Calculated properties

Task: estimate the r2SCAN with HSE06 band edges result for antisite sulfur on the selenium sublattice in Cu2CdSiSeS3 (Cm) (in the growth that favours it most).
Answer: defect formation energy of the 0 charge state for E_F at the valence band edge -0.08 eV

Task: estimate the r2SCAN+rVV10 with HSE06 band edges result for a sulfur vacancy in ordered CuAlTe1.5S0.5 (C2) (in the growth that favours it most).
Answer: defect formation energy of the 0 charge state for E_F at the valence band edge 2.02 eV, defect formation energy of the -1 charge state for E_F at the valence band edge 3.42 eV, defect formation energy of the -2 charge state for E_F at the valence band edge 5.20 eV and defect formation energy of the -3 charge state for E_F at the valence band edge 7.93 eV

Q: What does r2SCAN with HSE06 band edges give for a silver vacancy in stephanite (Ag5SbS4) (site 8b at 0.19 0.06 0.35, in the growth that favours it most)?
A: The defect formation energy of the 0 charge state for E_F at the valence band edge is 0.77 eV and the defect formation energy of the -1 charge state for E_F at the valence band edge is 0.81 eV.

Q: What does r2SCAN with HSE06 band edges give for tellurium on the bismuth site in Zr2Pt2GaBi (I-42d) (in the growth that favours it most) (remark: further charges may be stable)?
A: The defect formation energy of the +1 charge state for E_F at the valence band edge is -0.29 eV and the defect formation energy of the 0 charge state for E_F at the valence band edge is 0.94 eV.

Task: estimate the r2SCAN with HSE06 band edges result for antisite beryllium on the germanium sublattice in ordered BeSn0.5Ge0.5P2 (I-4) (in the growth that favours it most) (remark: further charges may be stable).
Answer: defect formation energy of the -1 charge state for E_F at the valence band edge 2.16 eV and defect formation energy of the -2 charge state for E_F at the valence band edge 2.34 eV

Q: What does r2SCAN with HSE06 band edges give for N vacancy in Mg2AsN3 (Cmc21) (site 8b at 0.15 0.19 0.41, in equilibrium with the phases into which the crystal would decompose) (remark: further charges may be stable)?
A: The defect formation energy of the +3 charge state for E_F at the valence band edge is -0.47 eV, the defect formation energy of the +2 charge state for E_F at the valence band edge is -0.85 eV, the defect formation energy of the +1 charge state for E_F at the valence band edge is -0.73 eV and the defect formation energy of the -1 charge state for E_F at the valence band edge is 6.96 eV.

Q: What does r2SCAN with HSE06 band edges give for F on Te's site in arsenopyrite-type RuSbTe (P21/c) (in the growth that favours it most) (remark: further charges may be stable)?
A: The defect formation energy of the +1 charge state for E_F at the valence band edge is 2.06 eV, the defect formation energy of the 0 charge state for E_F at the valence band edge is 2.58 eV and the defect formation energy of the -1 charge state for E_F at the valence band edge is 3.05 eV.

Q: What does r2SCAN with HSE06 band edges give for a manganese vacancy in MnAlSi (I4mm) (in the growth that favours it most) (remark: further charges may be stable)?
A: The defect formation energy of the -1 charge state for E_F at the valence band edge is 2.78 eV.

Task: estimate the r2SCAN with HSE06 band edges result for nitrogen on the oxygen site in barium disilicate (BaSi2O5) (C2/c) (site 8f at 0.24 0.44 0.78, in the growth that favours it most).
Answer: defect formation energy of the +1 charge state for E_F at the valence band edge 1.73 eV, defect formation energy of the 0 charge state for E_F at the valence band edge 2.60 eV and defect formation energy of the -1 charge state for E_F at the valence band edge 5.24 eV

Task: estimate the r2SCAN with HSE06 band edges result for magnesium on the aluminum site in Ga3Al2P3S3 (Pmm2) (in the growth that favours it most) (remark: further charges may be stable).
Answer: defect formation energy of the 0 charge state for E_F at the valence band edge 1.34 eV and defect formation energy of the -1 charge state for E_F at the valence band edge 2.23 eV

Task: estimate the r2SCAN with HSE06 band edges result for a germanium vacancy in Ge3O4 (P42/mbc) (site 8h at 0.15 0.17 0, in the growth that favours it most) (remark: further charges may be stable).
Answer: defect formation energy of the -2 charge state for E_F at the valence band edge 3.95 eV

Q: What does r2SCAN+rVV10 with HSE06 band edges give for F on Te's site in BiSb7Te12 (C2/m) (site 8j at 0.03 0.38 0.35, in the growth that favours it most)?
A: The defect formation energy of the +1 charge state for E_F at the valence band edge is 1.00 eV and the defect formation energy of the -1 charge state for E_F at the valence band edge is 1.74 eV.